Crystal & Theory & Remark & Formation energy [eV] \\
\hline
F on a fourfold site next to Ge and Sr in ZrO$_{2}$ at a relative chemical potential Δμ(O) of −1 eV & VASP (HSE06 single points, Freysoldt) & Fermi level 2 eV below the conduction edge & 0.938 \\